formula	space group	system	theory	remark	result
Ir2La4Mg3	P2/m, no. 10	-	r²SCAN	metallic, and in good metals electrons carry most of the heat	Pugh's ductility index (B/G) 2.04; v_l 3.24 km/s; transverse speed of sound 1.77 km/s; average elastic wave velocity v_m 1.97 km/s; Debye temperature (Θ_D) 193 K; amorphous limit of the lattice thermal conductivity 0.41 W/(m K)
Mo2RhS2Se4	P3m1, no. 156	-	optB88-vdW	-	formation enthalpy -0.50 eV per atom
CaCu5Ga2	Immm, no. 71	-	r²SCAN	-	interband contribution to ε_2 at 3 eV 6.1; interband contribution to ε_2 at 5 eV 6.2
TiNb8	I4/mmm	-	r²SCAN	-	modulus of rigidity 26.9 GPa; Young's modulus (Y) 76.5 GPa; Poisson's coefficient ν 0.42; crystal density 8.15 g cm⁻³; bulk modulus −V(∂P/∂V) 167 GPa; A_U 2.6
B2Co3Ti	P6/mmm, no. 191	-	r²SCAN	-	reflectance at 450 nm 53 %; reflectance at 550 nm 55 %; reflectance at 633 nm 59 %; reflectance at 650 nm 59 %
Ru(0001)/SnO2-terminated BaSnO3(001) (cubic perovskite type)	-	-	r2SCAN+rVV10	this method failed a lab check: a work of adhesion's change between two substrates	work of separation 2.03 J m-2; W_adh (upper limit 2 × metal surface energy) 2.03 J m-2; Young's contact angle 112 deg
NaSbSn	R3m, no. 160	-	GGA-PBEsol	-	formation enthalpy -0.23 eV per atom
ordered Ge0.2Sn0.8S0.4Te0.6	I4/mmm, no. 139	-	PET-MAD-S 1.6 (machine-learned potential)	without LO-TO splitting	highest phonon wavenumber at q = 0 (without LO–TO splitting) 165 cm-1
GaVO4	Cmcm	-	LDA	-	V/N 11.2 Å³/atom
PS2Se2Y	P-1, no. 2	-	r2SCAN + SOC	-	S (undoped, τ ∝ 1/DOS, 900 K) -694 μV K⁻¹
MnFe6Ga6	Immm	-	r²SCAN	-	first-neighbor distance r(Fe–Fe) 2.47 angstrom; nearest-neighbour Fe–Ga distance 2.52 angstrom; nearest-neighbour Mn–Ga distance 2.60 angstrom
Ge3P4	P-43m, no. 215	-	B3LYP	-	calculated energy gap 1.43 eV
F5Fr2Pd	P4/mmm, no. 123	-	r²SCAN	-	calculated direct band gap 1.23 eV
AlIrV6	Pm-3, no. 200	-	r²SCAN	-	reflectance at 450 nm 62 %; reflectance at 550 nm 63 %; reflectance at 633 nm 63 %; reflectance at 650 nm 64 %
GaSb/InAs0.5625Sb0.4375 on InAs(110)	-	-	HSE06 + SOC	-	conduction band offset ΔE_c (positive if lower in GaSb) -0.648 eV; valence band offset ΔE_v (positive if lower in InAs0.5625Sb0.4375) 0.115 eV; calculated bandgap of GaSb 0.619 eV; calculated bandgap of InAs0.5625Sb0.4375 0.086 eV
ordered Mg0.5Cd0.5S	R3m, no. 160	-	r2SCAN shifted to the HSE06 gap	-	direct absorption edge (α = 1 μm⁻¹) 2.98 eV; calculated absorption threshold measured from the band-gap energy 0.03 eV; direct absorption edge (α = 10 μm⁻¹) 4.05 eV; direct-transition absorption coefficient α(589 nm) 0.00 per μm; limiting efficiency of a 0.5-micrometre-thick solar cell based on the direct absorption spectrum 4.7 %
1T-niobium diselenide	P-3m1, no. 164	-	vdW-DF-cx	without LO-TO splitting	highest phonon wavenumber at q = 0 (without LO–TO splitting) 304 cm-1
Cu2MgSe4Sn	I-4, no. 82	Bi substitutional on Sn, 1 in 4	GGA-PBEsol	-	substitutional energy 0.88 eV
BBaF10P	P-62m, no. 189	-	r²SCAN	-	principal component of the electric field gradient at the boron site 0.075 ×10²¹ V/m²; B quadrupolar asymmetry parameter η_Q 0.75; abs(C_Q) for B 0.074 MHz; B NQR frequency ν_NQR (highest line) 0.040 MHz; principal component of the electric field gradient at the phosphorus site -1.77 ×10²¹ V/m²; P quadrupolar asymmetry parameter η_Q 0.01
C6H5NO5S	P-1, no. 2	-	r2SCAN+rVV10	-	effective mass of electrons 5.90 m₀
cubic yttrium oxide	-	N substitutional on O paired with a vacant O site	HSE	N_O–v_O(+6) has rearranged away from the named sites; N_O–v_O(+6) may not be converged	association energy (N(O)[4+] + Va(O)[2+] ⇌ (N(O)-Va(O))[6+], energy cost of separating the pair) -2.26 eV
PbMg(BO3)2	R-3	-	r²SCAN	-	effective mass of electrons 0.95 m₀
ordered Ba1.5Ca0.5Ge	Ibam, no. 72	p-type carriers	HSE06 + SOC	-	Seebeck coefficient S at T = 600 K and doping concentration 1e+18 cm⁻³ 118 μV K⁻¹; Seebeck coefficient S at T = 600 K and doping concentration 1e+19 cm⁻³ 327 μV K⁻¹; Seebeck coefficient S at T = 600 K and doping concentration 1e+20 cm⁻³ 177 μV K⁻¹; Seebeck coefficient S at T = 600 K and doping concentration 1e+21 cm⁻³ 57 μV K⁻¹
Ni2PtSn	P4/mmm, no. 123	-	r²SCAN	-	plasma frequency ω_p 2.38 eV; rms Fermi velocity ⟨v_F²⟩^(1/2) 2.94 ×10⁵ m/s; electrical resistivity times electron MFP 26.2 ×10⁻¹⁶ Ω m²; lowest Drude plasma frequency 2.22 eV; largest principal value of ω_p 2.46 eV; ρλ product along the best axis 26.0 ×10⁻¹⁶ Ω m²